DFT results

compound & space group & functional & calculated density [g cm⁻³] \\
\hline
Ca2Bi2(PO4)3Cl & P1 & r2SCAN+rVV10 & 4.79 \\